We ran r²SCAN on chalcopyrite InAlAs2 (I-42d) and found that its unit-cell volume (16 atoms) is 407.0 Å³.

When antifluorite Li2O is calculated with r2SCAN+rVV10, the unit cell volume is 95.52 Å³, the number of atoms in the cell is 12 and the volume per atom is 7.960 Å³.

We ran optPBE-vdW on CuIr2Sn2 (C2/m) and found that its volume of the conventional unit cell is 185.4 Å³ and its number of atoms in the cell is 10.

When PdCd (P4/mmm) is calculated with r²SCAN, the cell volume V (Z = 1) is 33.80 Å³ and the volume per atom is 16.90 Å³.

We ran GGA-PBEsol on NaAuSe2 (C2/m) and found that its cell volume is 206.5 Å³ and its number of atoms in the cell is 8.

When SrCaNI (P63mc) is calculated with HSE, the unit cell volume (8 atoms) is 198.8 Å³.

We ran r²SCAN on Cu4SnPbSe6 (Cm) and found that its volume of the unit cell (24 atoms) is 572.0 Å³.

When monoclinic KClO3 is calculated with vdW-DF2, the unit cell volume is 178.6 Å³ and the number of atoms in the cell is 10.

When Rh7Al3 (C2/m) is calculated with r²SCAN, the unit cell volume (Z = 2) is 272.6 Å³ and the volume per atom is 13.63 Å³.

We ran GFN1-xTB (tight binding) on Sn2Ge3Si3 (P3m1) and found that its conventional cell volume is 200.9 Å³ and its number of formula units Z is 1.

We ran LDA on WP (P-6m2) and found that its cell volume V (Z = 1) is 28.07 Å³ and its volume per atom is 14.04 Å³.

We ran PET-OMat-S (machine-learned potential) on hcp La (P63/mmc) and found that its unit cell volume (2 atoms) is 75.29 Å³ and its volume per atom is 37.64 Å³.

When Sr2Mg2ZnAu3In4 (Cm) is calculated with GGA-PBEsol, the volume of the unit cell (Z = 2) is 563.5 Å³.

We ran GGA-PBEsol on TaSF2 (P4/mmm) and found that its unit-cell volume (Z = 1) is 76.41 Å³.

When PrIrBr (P-3m1) is calculated with r2SCAN+D4, the unit cell volume is 172.1 Å³ and the number of formula units Z is 2.

We ran PET-OMAD-S+D3(BJ) (machine-learned potential) on monoclinic NaSbS2 (C2/c) and found that its cell volume is 343.6 Å³, its number of atoms in the cell is 16 and its volume per atom is 21.48 Å³.